Calculated properties

GaGd in #63
functional: DFT-PBEsol
total magnetic moment: 7.49 μB per formula unit

V2Si in Pnma
functional: DFT-PBEsol
magnetic moment: 0.00 μB/formula unit